Within SevenNet-l3i5 (machine-learned potential), Pt3Cd in P4/mmm is found to have an elastic stiffness constant C44 of 47.44 GPa, a Voigt-Reuss-Hill Poisson ratio ν_VRH of 0.400, a longitudinal acoustic velocity (polycrystalline average) of 3.801 km s⁻¹, a transverse elastic wave velocity in the polycrystal of 1.550 km s⁻¹ and a θD from elastic constants of 204.4 K. Within r2SCAN meta-GGA, the (100) Ir₇NiCo₂₄Sc₁₆ surface in No. 12 is found to have an E_surf of 2.09 J/m2. the (210) MoTi surface in No. 221 was studied in r2SCAN meta-GGA, where its E_surf equals 2.28 J/m2. Within r2SCAN meta-GGA, La2CoGa in P21/m is found to have a mean atoms-in-molecules (AIM) charge on La of 1.07 e, a mean atoms-in-molecules (AIM) charge on Co of -1.11 e and a mean atoms-in-molecules (AIM) charge on Ga of -1.02 e. cubic ZnS(110) with a rhombohedral B₁₃C₂(01-12) overlayer was studied in r2SCAN+rVV10 with HSE06 band edges (remark: this method failed a lab check: a barrier's change between two metals on one substrate), where its φBn equals 2.06 eV and its φBp equals 1.35 eV. strontium bismuth titanate in No. 36 was studied in r2SCAN shifted to the HSE06 gap + SOC, where its refractive index for 589 nm light polarised parallel to the a-axis equals 2.44, its b-axis refractive index at 589 nm equals 2.50 and its refractive index for 589 nm light polarised parallel to the c-axis equals 2.42. Within PET-OMat-S (machine-learned potential), Sn₂Pt₃S₂ in No. 166 is found to have a lowest zone-center optical phonon frequency (negative if imaginary) of -37.47 cm-1. Ni₃PtFe₂V₂ in No. 107 was studied in DFT (PBEsol), where its magnetization M equals 0.75 μ_B/atom. 56.2In₂O₃–34.4SiO₂–9.4GeO₂ glass (mol%) was studied in r2SCAN+rVV10 (remark: a learned potential made the glass), where its amorphous limit of thermal conductivity (Cahill–Pohl) at room temperature equals 0.90 W m-1 K-1, its Cahill–Pohl κ_min in the high-temperature limit equals 1.0 W m-1 K-1, its longitudinal sound velocity vl equals 4.96 km s⁻¹ and its shear-wave velocity VS equals 2.51 km s⁻¹. Within r2SCAN meta-GGA, Sc2AsTe in R3m is found to have a L* of 68, a CIELAB a* of -1, a CIELAB b* (+ yellow, − blue) of -1 and a C* (CIELAB color) of 1. La2AmO5 in C2/c was studied in r2SCAN meta-GGA, where its calculated minimum direct band gap equals 0.79 eV and its calculated band-gap energy (incl. SOC) equals 0.69 eV. Within r2SCAN meta-GGA, IrSc₂BiO₈ in No. 65 (at 300 kelvin) is found to have an a-axis lattice thermal conductivity of 16 W m-1 K-1, a phonon thermal conductivity along b of 13 W m-1 K-1 and a LTC along the c-axis of 27 W m-1 K-1.